Calculated properties

Calculations on Hf₆OsSb₂ (space group P6̄2m) with PET-MAD, quasi-harmonic to first order, at constant pressure (on a structure that the potential relaxed and DFT didn't) yield a molar heat capacity C_p at 300 K using a machine-learning force field of 220.5 J/(mol K).